## Sc2PdCuGa4 (space group Amm2)
DFT (r2SCAN) results
absorption cross section per particle volume (C_abs/V) for a small sphere immersed in water, 400 to 700 nm: 14 μm²/μm³
absorption cross section per particle volume (C_abs/V) for a small sphere immersed in water, 700 to 1350 nm: 4.4 μm²/μm³

## orthorhombic Pt2Sr3Ge2 (space group Immm, No. 71)
DFT (r2SCAN) results
absorption cross section per particle volume (C_abs/V) for a small sphere immersed in water, 400 to 700 nm: 22 μm²/μm³
absorption cross section per particle volume (C_abs/V) for a small sphere immersed in water, 700 to 1350 nm: 5.9 μm²/μm³

## tetragonal ZnRh5Mg2B2 (space group P4/mbm, No. 127)
DFT (r2SCAN) results
absorption cross section per particle volume (C_abs/V) for a small sphere immersed in water, 400 to 700 nm: 20 μm²/μm³
absorption cross section per particle volume (C_abs/V) for a small sphere immersed in water, 700 to 1350 nm: 5.8 μm²/μm³

## rhombohedral Zn17ScSr (space group R3m, No. 160)
DFT (r2SCAN) results
absorption cross section per particle volume (C_abs/V) for a small sphere immersed in water, 400 to 700 nm: 8.9 μm²/μm³
absorption cross section per particle volume (C_abs/V) for a small sphere immersed in water, 700 to 1350 nm: 4.2 μm²/μm³